When amorphous Hf65Ti35 oxide is calculated with r2SCAN+rVV10 (remark: a learned potential made the glass), the phonon contribution to the entropy at 300 K is 2.29 k_B per atom and the zero-point energy per atom is 70.5 meV atom⁻¹.

We ran r2SCAN+rVV10 on amorphous Si–La–O–N (27.9 at.% Si, 8.8 at.% La, 51.9 at.% O and 11.4 at.% N) (remark: a learned potential made the glass) and found that its phonon contribution to the entropy at 300 K is 1.92 k_B per atom and its zero-point energy per atom is 94.4 meV atom⁻¹.

When amorphous Si–Sr–La–O–N (30.4 at.% Si, 8.1 at.% Sr, 4.3 at.% La, 21.2 at.% O and 36.1 at.% N) is calculated with r2SCAN+rVV10 (remark: a learned potential made the glass), the phonon contribution to the entropy at 300 K is 1.85 k_B per atom and the zero-point energy per atom is 94.1 meV atom⁻¹.

When amorphous Zn66In34 oxide is calculated with r2SCAN+rVV10 (remark: a learned potential made the glass), the phonon contribution to the entropy at 300 K is 2.83 k_B per atom and the zero-point energy per atom is 57.7 meV atom⁻¹.